{"compound": "GaS", "space_group": "No. 8", "method": "r²SCAN+D3(BJ)-ATM", "unit cell volume (8 atoms) [Å³]": 173.5}
{"compound": "Cu2MgGeSe4", "space_group": "I-4", "method": "PET-OMAD-S (machine-learned potential)", "unit cell volume (16 atoms) [Å³]": 356.1}
{"compound": "Hg2C", "space_group": "Fm-3m", "method": "WC", "unit cell volume [Å³]": 212.2, "number of atoms in the cell": 12}
{"compound": "vacancy-ordered double perovskite Cs2HfBr6", "space_group": "No. 225", "method": "r²SCAN+rVV10", "unit cell volume (Z = 4) [Å³]": 1247, "volume per atom [Å³]": 34.65}
{"compound": "ZrWGe", "space_group": "No. 46", "method": "PET-OMAD-S (machine-learned potential)", "unit cell volume (Z = 4) [Å³]": 204.1}
{"compound": "Cs2ZnSn3Se8", "space_group": "P212121", "method": "vdW-DF3-opt2", "unit-cell volume [Å³]": 1792, "number of atoms in the cell": 56, "volume per atom [Å³]": 32.00}
{"compound": "Sn2C3", "space_group": "No. 119", "method": "MACE-MPA-0 (machine-learned potential)", "cell volume (Z = 4) [Å³]": 279.1, "volume per atom [Å³]": 13.96}
{"compound": "K2NiF4-type Rb2ZnF4", "space_group": "No. 139", "method": "HSEsol+SOC", "unit cell volume [Å³]": 228.1, "number of atoms in the cell": 14, "volume per atom [Å³]": 16.30}
{"compound": "Co3Si", "space_group": "No. 194", "method": "PET-OMat-S (machine-learned potential)", "volume of the unit cell [Å³]": 84.98, "number of atoms in the cell": 8, "volume per atom [Å³]": 10.62}
{"compound": "Ga2STe2", "space_group": "No. 44", "method": "SCAN", "volume of the unit cell (Z = 2) [Å³]": 288.0, "volume per atom [Å³]": 28.80}
{"compound": "NaCl-type BaPo", "method": "PBEsol", "conventional cell volume (Z = 4) [Å³]": 354.6, "volume per atom [Å³]": 44.33}
{"compound": "NaZnAs", "space_group": "No. 129", "method": "PET-OMat-S (machine-learned potential)", "unit cell volume (Z = 2) [Å³]": 125.7}
{"compound": "Cr3Si-type Ti3Pt", "method": "HSE06", "unit cell volume [Å³]": 125.8, "number of atoms in the cell": 8}
{"compound": "BaCrO4", "space_group": "I41/amd", "method": "r²SCAN+U", "unit cell volume (Z = 4) [Å³]": 424.3}
{"compound": "Hf2Nb2Zn", "space_group": "I4/mmm", "method": "BEEF-vdW", "cell volume [Å³]": 190.6, "number of formula units Z": 2, "volume per atom [Å³]": 19.06}
{"compound": "AgCuNiF6", "space_group": "No. 163", "method": "r²SCAN+U", "conventional cell volume [Å³]": 229.5, "number of atoms in the cell": 18}